Computed values

Calculations on C<sub>12</sub>H<sub>14</sub>F<sub>3</sub>NO<sub>4</sub>SSn (P-1) with r2SCAN+rVV10 yield a V<sub>zz</sub> at the N nucleus of 4.89 ×10²¹ V/m², an EFG asymmetry (N) of 0.16, an absolute value of the nuclear quadrupole coupling constant of nitrogen of 2.41 MHz, a highest nuclear quadrupole resonance frequency of nitrogen of 1.91 MHz, a V<sub>zz</sub> at the Sn nucleus of -35.7 ×10²¹ V/m² and an EFG asymmetry (Sn) of 0.32.

With r²SCAN, we obtain for NbNiGe (Pnma) a V<sub>zz</sub> at the Nb nucleus of 3.70 ×10²¹ V/m², an EFG asymmetry (Nb) of 0.45, an absolute value of the nuclear quadrupole coupling constant of niobium of 28.6 MHz, a highest nuclear quadrupole resonance frequency of niobium of 4.69 MHz, a V<sub>zz</sub> at the Ni nucleus of 2.07 ×10²¹ V/m² and an EFG asymmetry (Ni) of 0.23.

With r²SCAN, we obtain for NbFeSi (Pnma) a V<sub>zz</sub> at the Nb nucleus of -1.77 ×10²¹ V/m², an EFG asymmetry (Nb) of 0.37, an absolute value of the nuclear quadrupole coupling constant of niobium of 13.7 MHz, a highest nuclear quadrupole resonance frequency of niobium of 2.26 MHz, a V<sub>zz</sub> at the Fe nucleus of 0.28 ×10²¹ V/m² and an EFG asymmetry (Fe) of 0.63.

With r²SCAN, we obtain for potassium monofluorophosphate (K<sub>2</sub>PO<sub>3</sub>F) (Pnma) a V<sub>zz</sub> at the P nucleus of 9.90 ×10²¹ V/m², an EFG asymmetry (P) of 0.04, a V<sub>zz</sub> at the F nucleus of 15.6 ×10²¹ V/m² and an EFG asymmetry (F) of 0.03.

Calculations on RhAg<sub>7</sub> (Fm-3m) with r²SCAN yield a V<sub>zz</sub> at the Rh nucleus of 0.00 ×10²¹ V/m².

With r²SCAN, we obtain for Ba<sub>2</sub>Cu<sub>6</sub>As<sub>5</sub> (I4/mmm) a V<sub>zz</sub> at the Ba nucleus of -1.00 ×10²¹ V/m², an EFG asymmetry (Ba) of 0.00, an absolute value of the nuclear quadrupole coupling constant of barium of 5.73 MHz and a highest nuclear quadrupole resonance frequency of barium of 2.87 MHz.

Calculations on cesium pyrosulfate (Cs<sub>2</sub>S<sub>2</sub>O<sub>7</sub>) (C2/c) with r²SCAN yield a V<sub>zz</sub> at the Cs nucleus of 7.02 ×10²¹ V/m², an EFG asymmetry (Cs) of 0.68, an absolute value of the nuclear quadrupole coupling constant of cesium of 0.582 MHz, a highest nuclear quadrupole resonance frequency of cesium of 0.119 MHz, a V<sub>zz</sub> at the S nucleus of 7.86 ×10²¹ V/m² and an EFG asymmetry (S) of 0.11.

With r2SCAN+rVV10, we obtain for PbC<sub>12</sub>N<sub>4</sub>H<sub>10</sub>Br<sub>2</sub> (P-1) a V<sub>zz</sub> at the Pb nucleus of 5.17 ×10²¹ V/m², an EFG asymmetry (Pb) of 0.28, a V<sub>zz</sub> at the Br nucleus of -8.87 ×10²¹ V/m², an EFG asymmetry (Br) of 0.54, an absolute value of the nuclear quadrupole coupling constant of bromine of 66.2 MHz and a highest nuclear quadrupole resonance frequency of bromine of 34.7 MHz.

Calculations on Tl<sub>2</sub>PuSnS<sub>4</sub> (P2/m) with r2SCAN+rVV10 yield a V<sub>zz</sub> at the Sn nucleus of -1.22 ×10²¹ V/m² and an EFG asymmetry (Sn) of 0.69.

Calculations on BaMgB2O5 (P21/c) with r²SCAN yield a V<sub>zz</sub> at the Ba nucleus of 10.7 ×10²¹ V/m², an EFG asymmetry (Ba) of 0.80, an absolute value of the nuclear quadrupole coupling constant of barium of 61.3 MHz, a highest nuclear quadrupole resonance frequency of barium of 33.8 MHz, a V<sub>zz</sub> at the Mg nucleus of 1.90 ×10²¹ V/m² and an EFG asymmetry (Mg) of 0.46.

Calculations on Ti<sub>2</sub>FeNiRh<sub>2</sub>Al<sub>2</sub> (P-4m2) with r²SCAN yield a V<sub>zz</sub> at the Ni nucleus of 0.06 ×10²¹ V/m², an EFG asymmetry (Ni) of 0.00, an absolute value of the nuclear quadrupole coupling constant of nickel of 0.218 MHz, a highest nuclear quadrupole resonance frequency of nickel of 0.109 MHz, a V<sub>zz</sub> at the Al nucleus of -0.30 ×10²¹ V/m² and an EFG asymmetry (Al) of 0.84.

With r²SCAN, we obtain for Mg<sub>3</sub>Rh<sub>2</sub>PdIn<sub>3</sub> (P-62m) a V<sub>zz</sub> at the Mg nucleus of -1.03 ×10²¹ V/m², an EFG asymmetry (Mg) of 0.90, an absolute value of the nuclear quadrupole coupling constant of magnesium of 4.94 MHz, a highest nuclear quadrupole resonance frequency of magnesium of 1.33 MHz, a V<sub>zz</sub> at the Rh nucleus of 2.39 ×10²¹ V/m² and an EFG asymmetry (Rh) of 0.00.

Calculations on Zr<sub>3</sub>AlB<sub>4</sub> (Pmmm) with r²SCAN yield a V<sub>zz</sub> at the Al nucleus of -0.64 ×10²¹ V/m², an EFG asymmetry (Al) of 0.35, an absolute value of the nuclear quadrupole coupling constant of aluminum of 2.26 MHz and a highest nuclear quadrupole resonance frequency of aluminum of 0.663 MHz.

Calculations on Ti<sub>2</sub>Ni<sub>2</sub>IrPdAl<sub>2</sub> (P-4m2) with r²SCAN yield a V<sub>zz</sub> at the Ti nucleus of -1.39 ×10²¹ V/m², an EFG asymmetry (Ti) of 0.96, an absolute value of the nuclear quadrupole coupling constant of titanium of 8.29 MHz, a highest nuclear quadrupole resonance frequency of titanium of 1.60 MHz, a V<sub>zz</sub> at the Pd nucleus of -0.54 ×10²¹ V/m² and an EFG asymmetry (Pd) of 0.54.

Calculations on Zr<sub>2</sub>Co<sub>3</sub> (Fdd2) with r²SCAN yield a V<sub>zz</sub> at the Zr nucleus of -3.30 ×10²¹ V/m², an EFG asymmetry (Zr) of 0.92, an absolute value of the nuclear quadrupole coupling constant of zirconium of 14.0 MHz and a highest nuclear quadrupole resonance frequency of zirconium of 3.76 MHz.

Calculations on Y<sub>2</sub>ScZrN<sub>4</sub> (P2/m) with r²SCAN yield a V<sub>zz</sub> at the Sc nucleus of 0.51 ×10²¹ V/m², an EFG asymmetry (Sc) of 0.29, an absolute value of the nuclear quadrupole coupling constant of scandium of 2.74 MHz, a highest nuclear quadrupole resonance frequency of scandium of 0.582 MHz, a V<sub>zz</sub> at the Zr nucleus of 1.57 ×10²¹ V/m² and an EFG asymmetry (Zr) of 0.99.